Computed values

Q: What does r2SCAN with spin–orbit coupling give for trigonal Al4C4Hf [No. 164] (remark: The undoped crystal's own electrons and holes change the coefficient by 10 μV/K or more up to 10²¹ per cm³ at 300 K, up to 10²¹ at 600 K and up to 10²¹ at 900 K, and the second set's often at heavier doping and lower temperature too. Those values, of which some even have their sign reversed, hang on the overlap, and on giving electrons and holes the same relaxation time. r2SCAN can close a real gap)?
A: The undoped electrical conductivity over relaxation time at 300 K is 64 ×10¹⁸ per Ω m s, the undoped electrical conductivity over relaxation time at 600 K is 66 ×10¹⁸ per Ω m s and the undoped electrical conductivity over relaxation time at 900 K is 69 ×10¹⁸ per Ω m s.

Q: What does r2SCAN with spin–orbit coupling give for monoclinic AsSe2 [No. 5]?
A: The σ/τ (undoped, best-conducting axis, 600 K) is 7e-05 ×10¹⁸ per Ω m s, the σ/τ (undoped, best-conducting axis, 900 K) is 0.0078 ×10¹⁸ per Ω m s, the second-largest eigenvalue of the σ/τ tensor at zero doping and 600 K is 6.2e-05 ×10¹⁸ per Ω m s, the second-largest eigenvalue of the σ/τ tensor at zero doping and 900 K is 0.0066 ×10¹⁸ per Ω m s, the smallest eigenvalue of the σ/τ tensor at zero doping and 600 K is 2.2e-05 ×10¹⁸ per Ω m s and the smallest eigenvalue of the σ/τ tensor at zero doping and 900 K is 0.0022 ×10¹⁸ per Ω m s.

Q: What does r2SCAN with spin–orbit coupling give for WTe2 [Pmn21] (remark: The undoped crystal's own electrons and holes change the coefficient by 10 μV/K or more up to 10²⁰ per cm³ at 300 K, up to 10²¹ at 600 K and up to 10²¹ at 900 K, and the second set's often at heavier doping and lower temperature too. Those values, of which some even have their sign reversed, hang on the overlap, and on giving electrons and holes the same relaxation time. r2SCAN can close a real gap. HSE06 gives these bands no gap)?
A: The a-axis electrical conductivity per relaxation time σ/τ of the undoped material at 300 K is 13 ×10¹⁸ per Ω m s, the a-axis electrical conductivity per relaxation time σ/τ of the undoped material at 600 K is 21 ×10¹⁸ per Ω m s, the a-axis electrical conductivity per relaxation time σ/τ of the undoped material at 900 K is 32 ×10¹⁸ per Ω m s, the relaxation-time-normalized electrical conductivity of the undoped crystal parallel to the b axis at 300 K is 8.5 ×10¹⁸ per Ω m s, the relaxation-time-normalized electrical conductivity of the undoped crystal parallel to the b axis at 600 K is 15 ×10¹⁸ per Ω m s and the relaxation-time-normalized electrical conductivity of the undoped crystal parallel to the b axis at 900 K is 22 ×10¹⁸ per Ω m s.

Q: What does r2SCAN with spin–orbit coupling give for orthorhombic CdNa2Sb2Yb [No. 26] (remark: The undoped crystal's own electrons and holes change the coefficient by 10 μV/K or more up to 10²¹ per cm³ at 300 K, up to 10²¹ at 600 K and up to 10²¹ at 900 K, and the second set's often at heavier doping and lower temperature too. Those values, of which some even have their sign reversed, hang on the overlap, and on giving electrons and holes the same relaxation time. r2SCAN can close a real gap. HSE06 gives these bands a gap of 0.68 eV; The holes are so heavy that they may hop rather than move in bands, which the calculation assumes)?
A: The intrinsic σ/τ along c at 300 K is 4.2 ×10¹⁸ per Ω m s, the intrinsic σ/τ along c at 600 K is 13 ×10¹⁸ per Ω m s and the intrinsic σ/τ along c at 900 K is 21 ×10¹⁸ per Ω m s.

Task: estimate the HSE06 with spin–orbit coupling result for monoclinic AgCuTe3Ti [No. 12].
Answer: undoped electrical conductivity over relaxation time at 300 K 0.00062 ×10¹⁸ per Ω m s, undoped electrical conductivity over relaxation time at 600 K 0.12 ×10¹⁸ per Ω m s and undoped electrical conductivity over relaxation time at 900 K 0.81 ×10¹⁸ per Ω m s

Q: What does r2SCAN with spin–orbit coupling give for Cu3Mg2SbO6 [R-3c] (remark: The undoped crystal's own electrons and holes change the coefficient by 10 μV/K or more up to 10¹⁸ per cm³ at 900 K, and the second set's often at heavier doping and lower temperature too. Those values hang on the gap, and on giving electrons and holes the same relaxation time. r2SCAN usually makes a gap too narrow. HSE06 gives these bands a gap of 2.50 eV)?
A: The a-axis electrical conductivity per relaxation time σ/τ of the undoped material at 900 K is 0.0023 ×10¹⁸ per Ω m s and the intrinsic σ/τ along c at 900 K is 0.0026 ×10¹⁸ per Ω m s.

Q: What does r2SCAN with spin–orbit coupling give for hexagonal CaCdSn [No. 189] (remark: The undoped crystal's own electrons and holes change the coefficient by 10 μV/K or more up to 10²⁰ per cm³ at 300 K, up to 10²⁰ at 600 K and up to 10²⁰ at 900 K, and the second set's often at heavier doping and lower temperature too. Those values, of which some even have their sign reversed, hang on the overlap, and on giving electrons and holes the same relaxation time. r2SCAN can close a real gap. HSE06 gives these bands no gap)?
A: The a-axis electrical conductivity per relaxation time σ/τ of the undoped material at 300 K is 36 ×10¹⁸ per Ω m s, the a-axis electrical conductivity per relaxation time σ/τ of the undoped material at 600 K is 39 ×10¹⁸ per Ω m s, the a-axis electrical conductivity per relaxation time σ/τ of the undoped material at 900 K is 44 ×10¹⁸ per Ω m s, the intrinsic σ/τ along c at 300 K is 28 ×10¹⁸ per Ω m s, the intrinsic σ/τ along c at 600 K is 33 ×10¹⁸ per Ω m s and the intrinsic σ/τ along c at 900 K is 40 ×10¹⁸ per Ω m s.

Q: What does r2SCAN with spin–orbit coupling give for tetragonal BaBi2Zn [No. 139] (remark: The undoped crystal's own electrons and holes change the coefficient by 10 μV/K or more up to 10²⁰ per cm³ at 300 K, up to 10²¹ at 600 K and up to 10²¹ at 900 K, and the second set's often at heavier doping and lower temperature too. Those values, of which some even have their sign reversed, hang on the overlap, and on giving electrons and holes the same relaxation time. r2SCAN can close a real gap. HSE06 gives these bands no gap)?
A: The a-axis electrical conductivity per relaxation time σ/τ of the undoped material at 300 K is 93 ×10¹⁸ per Ω m s, the a-axis electrical conductivity per relaxation time σ/τ of the undoped material at 600 K is 130 ×10¹⁸ per Ω m s, the a-axis electrical conductivity per relaxation time σ/τ of the undoped material at 900 K is 170 ×10¹⁸ per Ω m s, the intrinsic σ/τ along c at 300 K is 7.0 ×10¹⁸ per Ω m s, the intrinsic σ/τ along c at 600 K is 7.8 ×10¹⁸ per Ω m s and the intrinsic σ/τ along c at 900 K is 8.2 ×10¹⁸ per Ω m s.

Task: estimate the HSE06 with spin–orbit coupling result for orthorhombic PbSr2 [No. 62].
Answer: undoped electrical conductivity over relaxation time at 600 K 0.63 ×10¹⁸ per Ω m s and undoped electrical conductivity over relaxation time at 900 K 1.5 ×10¹⁸ per Ω m s

Q: What does DFT-HSE06 give for tetragonal ClPrTe [No. 129]?
A: The undoped electrical conductivity over relaxation time at 600 K is 0.00031 ×10¹⁸ per Ω m s and the undoped electrical conductivity over relaxation time at 900 K is 0.014 ×10¹⁸ per Ω m s.

Q: What does HSE06 with spin–orbit coupling give for CdI2-type Se2Zr?
A: The undoped electrical conductivity over relaxation time at 600 K is 0.0041 ×10¹⁸ per Ω m s and the undoped electrical conductivity over relaxation time at 900 K is 0.11 ×10¹⁸ per Ω m s.

Q: What does r2SCAN with spin–orbit coupling give for orthorhombic Al2Fe3Si4 [No. 63] (remark: The undoped crystal's own electrons and holes change the coefficient by 10 μV/K or more up to 10²¹ per cm³ at 300 K, up to 10²¹ at 600 K and up to 10²¹ at 900 K, and the second set's often at heavier doping and lower temperature too. Those values hang on the overlap, and on giving electrons and holes the same relaxation time)?
A: The intrinsic σ/τ along c at 300 K is 22 ×10¹⁸ per Ω m s, the intrinsic σ/τ along c at 600 K is 23 ×10¹⁸ per Ω m s and the intrinsic σ/τ along c at 900 K is 25 ×10¹⁸ per Ω m s.

Task: estimate the HSE06 with spin–orbit coupling result for tetragonal CuIn2PS2 [No. 119].
Answer: undoped electrical conductivity over relaxation time at 600 K 0.00035 ×10¹⁸ per Ω m s and undoped electrical conductivity over relaxation time at 900 K 0.016 ×10¹⁸ per Ω m s

Q: What does r2SCAN with spin–orbit coupling give for monoclinic LaP5 [No. 11] (remark: The undoped crystal's own electrons and holes change the coefficient by 10 μV/K or more up to 10¹⁸ per cm³ at 300 K, up to 10¹⁹ at 600 K and up to 10²⁰ at 900 K, and the second set's often at heavier doping and lower temperature too. Those values, of which some even have their sign reversed, hang on the gap, and on giving electrons and holes the same relaxation time. r2SCAN usually makes a gap too narrow. HSE06 gives these bands a gap of 0.61 eV)?
A: The undoped electrical conductivity over relaxation time at 300 K is 0.0064 ×10¹⁸ per Ω m s, the undoped electrical conductivity over relaxation time at 600 K is 0.36 ×10¹⁸ per Ω m s and the undoped electrical conductivity over relaxation time at 900 K is 1.7 ×10¹⁸ per Ω m s.

Task: estimate the HSE06 with spin–orbit coupling result for tetragonal Cd4SSeTe2 [No. 121].
Answer: a-axis electrical conductivity per relaxation time σ/τ of the undoped material at 600 K 3.3e-05 ×10¹⁸ per Ω m s, a-axis electrical conductivity per relaxation time σ/τ of the undoped material at 900 K 0.0028 ×10¹⁸ per Ω m s, intrinsic σ/τ along c at 600 K 3.2e-05 ×10¹⁸ per Ω m s and intrinsic σ/τ along c at 900 K 0.0028 ×10¹⁸ per Ω m s

Task: estimate the r2SCAN with spin–orbit coupling result for monoclinic In2S7Sn3 [No. 11] (remark: The undoped crystal's own electrons and holes change the coefficient by 10 μV/K or more up to 10¹⁸ per cm³ at 600 K and up to 10¹⁹ at 900 K, and the second set's often at heavier doping and lower temperature too. Those values hang on the gap, and on giving electrons and holes the same relaxation time. r2SCAN usually makes a gap too narrow. HSE06 gives these bands a gap of 1.02 eV).
Answer: σ/τ (undoped, best-conducting axis, 600 K) 0.014 ×10¹⁸ per Ω m s, σ/τ (undoped, best-conducting axis, 900 K) 0.22 ×10¹⁸ per Ω m s, second-largest eigenvalue of the σ/τ tensor at zero doping and 600 K 0.0085 ×10¹⁸ per Ω m s, second-largest eigenvalue of the σ/τ tensor at zero doping and 900 K 0.10 ×10¹⁸ per Ω m s, smallest eigenvalue of the σ/τ tensor at zero doping and 600 K 0.0061 ×10¹⁸ per Ω m s and smallest eigenvalue of the σ/τ tensor at zero doping and 900 K 0.075 ×10¹⁸ per Ω m s

Task: estimate the r2SCAN with spin–orbit coupling result for orthorhombic Mo3Sc2Si4 [No. 62] (remark: The undoped crystal's own electrons and holes change the coefficient by 10 μV/K or more up to 10²¹ per cm³ at 300 K, up to 10²¹ at 600 K and up to 10²¹ at 900 K, and the second set's often at heavier doping and lower temperature too. Those values, of which some even have their sign reversed, hang on the overlap, and on giving electrons and holes the same relaxation time. HSE06 gives these bands no gap).
Answer: intrinsic σ/τ along c at 300 K 8.4 ×10¹⁸ per Ω m s, intrinsic σ/τ along c at 600 K 11 ×10¹⁸ per Ω m s and intrinsic σ/τ along c at 900 K 14 ×10¹⁸ per Ω m s

Task: estimate the r2SCAN with spin–orbit coupling result for YBiSe3 [P21/m] (remark: The undoped crystal's own electrons and holes change the coefficient by 10 μV/K or more up to 10¹⁸ per cm³ at 900 K, and the second set's often at heavier doping and lower temperature too. Those values hang on the gap, and on giving electrons and holes the same relaxation time. r2SCAN usually makes a gap too narrow. HSE06 gives these bands a gap of 1.04 eV).
Answer: undoped electrical conductivity over relaxation time at 600 K 0.0013 ×10¹⁸ per Ω m s and undoped electrical conductivity over relaxation time at 900 K 0.034 ×10¹⁸ per Ω m s

Q: What does HSE06 with spin–orbit coupling give for tetragonal La3N5Se2Ta2 [No. 139]?
A: The a-axis electrical conductivity per relaxation time σ/τ of the undoped material at 600 K is 0.0079 ×10¹⁸ per Ω m s, the a-axis electrical conductivity per relaxation time σ/τ of the undoped material at 900 K is 0.13 ×10¹⁸ per Ω m s, the intrinsic σ/τ along c at 600 K is 0.00044 ×10¹⁸ per Ω m s and the intrinsic σ/τ along c at 900 K is 0.0081 ×10¹⁸ per Ω m s.

Task: estimate the HSE06 with spin–orbit coupling result for monoclinic ordered GeSe0.25S0.75 [No. 6].
Answer: σ/τ (undoped, best-conducting axis, 600 K) 0.00063 ×10¹⁸ per Ω m s, σ/τ (undoped, best-conducting axis, 900 K) 0.036 ×10¹⁸ per Ω m s, second-largest eigenvalue of the σ/τ tensor at zero doping and 600 K 0.00036 ×10¹⁸ per Ω m s, second-largest eigenvalue of the σ/τ tensor at zero doping and 900 K 0.019 ×10¹⁸ per Ω m s, smallest eigenvalue of the σ/τ tensor at zero doping and 600 K 2e-05 ×10¹⁸ per Ω m s and smallest eigenvalue of the σ/τ tensor at zero doping and 900 K 0.0013 ×10¹⁸ per Ω m s

Task: estimate the r2SCAN with spin–orbit coupling result for trigonal Al2C2Ca [No. 164] (remark: The undoped crystal's own electrons and holes change the coefficient by 10 μV/K or more up to 10¹⁸ per cm³ at 900 K, and the second set's often at heavier doping and lower temperature too. Those values hang on the gap, and on giving electrons and holes the same relaxation time. r2SCAN usually makes a gap too narrow. HSE06 gives these bands a gap of 1.59 eV).
Answer: undoped electrical conductivity over relaxation time at 600 K 0.00028 ×10¹⁸ per Ω m s and undoped electrical conductivity over relaxation time at 900 K 0.020 ×10¹⁸ per Ω m s

Q: What does r2SCAN with spin–orbit coupling give for hexagonal CuSnTm [No. 194] (remark: The undoped crystal's own electrons and holes change the coefficient by 10 μV/K or more up to 10²¹ per cm³ at 300 K, up to 10²¹ at 600 K and up to 10²¹ at 900 K, and the second set's often at heavier doping and lower temperature too. Those values, of which some even have their sign reversed, hang on the overlap, and on giving electrons and holes the same relaxation time. r2SCAN can close a real gap. In the DFT code and without spin-orbit coupling, HSE06 gives these bands no gap)?
A: The undoped electrical conductivity over relaxation time at 300 K is 240 ×10¹⁸ per Ω m s, the undoped electrical conductivity over relaxation time at 600 K is 240 ×10¹⁸ per Ω m s and the undoped electrical conductivity over relaxation time at 900 K is 240 ×10¹⁸ per Ω m s.

Q: What does r2SCAN with spin–orbit coupling give for rhombohedral CdInSSb [No. 160] (remark: The undoped crystal's own electrons and holes change the coefficient by 10 μV/K or more up to 10¹⁹ per cm³ at 300 K, up to 10¹⁹ at 600 K and up to 10²⁰ at 900 K, and the second set's often at heavier doping and lower temperature too. Those values hang on the gap, and on giving electrons and holes the same relaxation time. r2SCAN usually makes a gap too narrow. HSE06 gives these bands a gap of 0.04 eV)?
A: The undoped electrical conductivity over relaxation time at 300 K is 1.1 ×10¹⁸ per Ω m s, the undoped electrical conductivity over relaxation time at 600 K is 2.7 ×10¹⁸ per Ω m s and the undoped electrical conductivity over relaxation time at 900 K is 4.6 ×10¹⁸ per Ω m s.

Task: estimate the r2SCAN with spin–orbit coupling result for Ca2Ga2Se2S3 [P-3m1].
Answer: undoped electrical conductivity over relaxation time at 900 K 0.0021 ×10¹⁸ per Ω m s